Simulation summary

Calculations on AlGaO3 (space group R3c) with SevenNet-l3i5 (machine-learned potential) yield a unit cell volume (hexagonal axes, Z = 6) of 281.3 Å³.
With r2SCAN, we obtain for ZrNb2N2 (space group P63/mmc) a unit cell volume (10 atoms) of 130.0 Å³.
Calculations on Y2GeMoS8 (space group I-4m2) with PET-OMat-S (machine-learned potential) yield a conventional cell volume of 606.9 Å³ and a number of formula units Z of 2.
Calculations on Zn6SeS2Te3 (space group P31m) with Stillinger-Weber (force field) yield a unit cell volume of 296.7 Å³ and a number of formula units Z of 1.
Calculations on CaMoPt (space group F-43m) with PBE yield a cell volume (12 atoms) of 264.7 Å³ and a volume per atom of 22.06 Å³.
Calculations on HfSi5N8 (space group Pm) with MACE-MPA-0 (machine-learned potential) yield a unit cell volume of 161.2 Å³ and a number of formula units Z of 1.
Calculations on Pb5S4Te (space group C2/m) with PET-OMAD-S (machine-learned potential) yield a cell volume (20 atoms) of 543.6 Å³ and a volume per atom of 27.18 Å³.
Calculations on NaAg3Br3I (space group P4/mmm) with vdW-DF-cx yield a cell volume V (8 atoms) of 203.4 Å³ and a volume per atom of 25.42 Å³.
Calculations on Nb4AsP3 (space group Pmm2) with r2SCAN yield a cell volume of 130.9 Å³ and a number of formula units Z of 1.
Calculations on Hf3Si4Se (space group I-4m2) with r2SCAN yield a cell volume of 547.2 Å³, a number of formula units Z of 4 and a volume per atom of 17.10 Å³.
With LDA, we obtain for Mg2CdZnS4 (space group Cm) a unit cell volume of 350.2 Å³, a number of formula units Z of 2 and a volume per atom of 21.89 Å³.
With MACE-MPA-0 (machine-learned potential), we obtain for InGeGaTe3 (space group P3m1) a unit cell volume (Z = 1) of 168.4 Å³.
With PBEsol, we obtain for Au2CuZn4 (space group R-3m) a unit cell volume (hexagonal axes) of 326.0 Å³ and a number of atoms in the cell of 21.
Calculations on Y3C (space group R-3m) with MACE-MPA-0 (machine-learned potential) yield a unit cell volume (hexagonal axes, 12 atoms) of 312.2 Å³.
With PBEsol, we obtain for Na5Ag3Se4 (space group P-43m) a cell volume of 276.3 Å³ and a number of atoms in the cell of 12.
Calculations on AgAu3Ga4O8 (space group R-3m) with PBEsol yield a conventional cell volume (hexagonal axes) of 573.6 Å³ and a number of formula units Z of 3.
Calculations on Ni4GeSi (space group Pmn2_1) with PET-MAD-S 1.6 (machine-learned potential) yield a conventional cell volume of 133.0 Å³ and a number of formula units Z of 2.
Calculations on NbV2B6 (space group P6/mmm) with PBEsol yield a cell volume V of 73.83 Å³ and a number of atoms in the cell of 9.
Calculations on Nb2Ge (space group Pnma) with r2SCAN yield a cell volume V of 205.4 Å³ and a number of formula units Z of 4.
With PBEsol, we obtain for Au2CuBiO4 (space group P1) a volume of the conventional unit cell of 127.2 Å³, a number of atoms in the cell of 8 and a volume per atom of 15.90 Å³.
Calculations on CaAuSi (space group P4/nmm) with MACE-MPA-0 (machine-learned potential) yield a unit-cell volume of 132.9 Å³ and a number of atoms in the cell of 6.
With PBEsol, we obtain for BaMg2In2 (space group I4/mmm) a unit cell volume (10 atoms) of 289.6 Å³.
Calculations on Cs2Rb2OBr2 (space group I4/mmm) with r2SCAN yield a conventional cell volume (14 atoms) of 546.9 Å³.
With r²SCAN+U, we obtain for Lu2NiCrO6 (space group P21/c) a unit cell volume of 211.8 Å³ and a number of formula units Z of 2.
With PBEsol, we obtain for Nb5Se4 (space group I4/m) a cell volume V (Z = 2) of 330.7 Å³.
With r²SCAN+rVV10, we obtain for RuCuAl2 (space group Cmmm) a conventional cell volume of 207.6 Å³ and a number of formula units Z of 4.
With PET-OMat-S (machine-learned potential), we obtain for Fe3Al2Ga (space group P-3m1) a unit cell volume of 71.73 Å³ and a number of atoms in the cell of 6.
With SCAN, we obtain for Sr2Hg3CdO6 (space group C2/m) a volume of the unit cell of 447.6 Å³, a number of atoms in the cell of 24 and a volume per atom of 18.65 Å³.
With r2SCAN, we obtain for La2Ni5H8 (space group P31m) a unit-cell volume (15 atoms) of 153.5 Å³ and a volume per atom of 10.23 Å³.
With PBEsol, we obtain for CaMgZn2Se4 (space group Pm) a unit cell volume of 203.7 Å³ and a number of formula units Z of 1.
Calculations on Nb3W2 (space group R-3m) with vdW-DF3-opt2 yield a unit cell volume (hexagonal axes, 15 atoms) of 252.9 Å³.
Calculations on SrZnSb2 (space group Pnma) with r²SCAN+rVV10 yield a volume of the conventional unit cell (16 atoms) of 441.6 Å³.